Computed values

| Crystal | Space group | Functional | Isochoric specific heat at 298 K [J/(g K)] |
|---|---|---|---|
| rhombohedral FeMg2SbO6 | R3 | r²SCAN+U | 0.570 |
| rhombohedral potassium hexahydroxyplumbate (K2Pb(OH)6) | R-3 | r²SCAN | 0.582 |
| orthorhombic copper cobalt palladium oxide (CuCoPdO4) | Imma | r²SCAN+U | 0.438 |
| rhombohedral cadmium zinc telluride (Cd4ZnTe5) | R3m | r²SCAN+rVV10 | 0.211 |
| rhombohedral RbZn2BO3Br2 | R32 | r²SCAN | 0.403 |